Computed values

Task: estimate the r2SCAN+U result for monoclinic Ba$_{3}$MoTc$_{2}$O$_{9}$ in C2/m.
Answer: volume of the unit cell 398.1 Å³ and number of atoms in the cell 30

Q: What does DFT-r2SCAN give for tetragonal MnCoCd$_{2}$ in P4/mmm?
A: The conventional cell volume is 65.98 Å³ and the number of atoms in the cell is 4.

Task: estimate the r2SCAN+SOC result for orthorhombic TaW$_{2}$MoP$_{4}$ in Amm2.
Answer: cell volume V (Z = 2) 236.0 Å³ and volume per atom 14.75 Å³

Task: estimate the DFT-r2SCAN result for tetragonal Cu$_{2}$InGaSe$_{4}$ in I-42m.
Answer: cell volume V (16 atoms) 370.0 Å³

Task: estimate the r2SCAN+rVV10 result for tetragonal Mo$_{5}$Sb$_{4}$ in I4/m.
Answer: volume of the conventional unit cell 352.1 Å³, number of atoms in the cell 18 and volume per atom 19.56 Å³

Q: What does DFT-r2SCAN give for tetragonal Mn$_{2}$FePtNi$_{2}$ in P4mm?
A: The conventional cell volume (6 atoms) is 77.41 Å³ and the volume per atom is 12.90 Å³.

Q: What does r2SCAN+SOC give for triclinic W$_{8}$NbMo in P-1?
A: The volume of the conventional unit cell (10 atoms) is 160.6 Å³ and the volume per atom is 16.06 Å³.

Q: What does r2SCAN+rVV10 give for monoclinic BaUTe$_{4}$ in C2/m?
A: The unit cell volume is 829.9 Å³ and the number of atoms in the cell is 24.

Task: estimate the DFT-HSE06 result for monoclinic Cu$_{2}$CdSnSe$_{3}$S in Cm.
Answer: cell volume (Z = 2) 383.5 Å³

Q: What does DFT-HSE06 give for hexagonal Ti$_{6}$ZnSi in P-6m2?
A: The cell volume (Z = 1) is 125.5 Å³ and the volume per atom is 15.69 Å³.

Q: What does DFT-HSE06 give for K2Na3LiNi2O4 in C222?
A: The volume of the unit cell is 375.2 Å³ and the number of formula units Z is 2.

Q: What does r2SCAN+SOC give for SrZrF6 in Fm-3m?
A: The volume of the unit cell is 696.1 Å³ and the number of formula units Z is 4.

Q: What does r2SCAN+rVV10 give for tetragonal LiAcSb$_{2}$Te in P4/nmm?
A: The volume of the conventional unit cell (10 atoms) is 288.5 Å³.

Task: estimate the DFT (LDA) result for monoclinic NbP$_{2}$ in C2/m.
Answer: unit cell volume (12 atoms) 185.8 Å³ and volume per atom 15.48 Å³

Task: estimate the MS-B86bl result for MnFe2Si in Fm-3m.
Answer: cell volume V (16 atoms) 170.7 Å³ and volume per atom 10.67 Å³

Task: estimate the DFT-PBEsol result for HfRuP in P-62m.
Answer: cell volume (Z = 3) 131.8 Å³ and volume per atom 14.65 Å³

Q: What does DFT-r2SCAN give for YRh3In2 in P-3m1?
A: The unit cell volume is 209.5 Å³ and the number of atoms in the cell is 12.

Task: estimate the DFT-PBEsol result for CsUAuTe3 in Cmcm.
Answer: cell volume (Z = 4) 813.7 Å³ and volume per atom 33.90 Å³

Q: What does optPBE-vdW give for Sn3S3Se2Te in P3m1?
A: The unit cell volume (9 atoms) is 242.4 Å³.

Q: What does r2SCAN+U give for Ag2FeO4 in Fddd?
A: The cell volume V is 740.9 Å³, the number of formula units Z is 8 and the volume per atom is 13.23 Å³.

Task: estimate the DFT-HSE06 result for tetragonal Ba$_{4}$CuAuAs$_{2}$ in P4/mmm.
Answer: cell volume V 252.8 Å³ and number of atoms in the cell 8

Q: What does DFT-r2SCAN give for tetragonal RaGaBO$_{4}$ in I-4?
A: The conventional cell volume (14 atoms) is 205.9 Å³.

Task: estimate the r2SCAN+D3(BJ) result for tetragonal TiTaS in P4/nmm.
Answer: cell volume V 98.48 Å³ and number of atoms in the cell 6

Task: estimate the DFT-PBEsol result for tetragonal Hf$_{4}$NbN$_{5}$ in I4/mmm.
Answer: conventional cell volume (Z = 2) 224.0 Å³

Q: What does DFT-r2SCAN give for NdRhSi3 in I4mm?
A: The conventional cell volume is 174.2 Å³ and the number of atoms in the cell is 10.

Q: What does DFT-r2SCAN give for monoclinic K$_{5}$BiO$_{5}$ in Cm?
A: The volume of the unit cell is 434.3 Å³ and the number of formula units Z is 2.

Q: What does DFT-r2SCAN give for tetragonal Pd$_{4}$HgZn$_{2}$Sn in P4/mmm?
A: The volume of the conventional unit cell (8 atoms) is 127.0 Å³.

Q: What does DFT-PBEsol give for hexagonal Fe$_{3}$Sn in P6$_{3}$/mmc?
A: The unit cell volume (8 atoms) is 105.5 Å³ and the volume per atom is 13.19 Å³.

Q: What does GFN1-xTB (tight binding) give for cubic Nb in Im-3m?
A: The volume of the conventional unit cell is 38.12 Å³ and the number of atoms in the cell is 2.

Q: What does DFT-r2SCAN give for huntite-type YSc$_{3}$(BO$_{3}$)$_{4}$?
A: The unit cell volume (hexagonal axes) is 647.4 Å³ and the number of formula units Z is 3.

Q: What does DFT-PBE give for tetragonal Ba$_{2}$AlTaO$_{6}$ in P4/mmm?
A: The conventional cell volume (10 atoms) is 132.7 Å³.

Q: What does DFT-PBEsol give for tetragonal CsAlF$_{4}$ in P4/mmm?
A: The cell volume is 90.29 Å³, the number of atoms in the cell is 6 and the volume per atom is 15.05 Å³.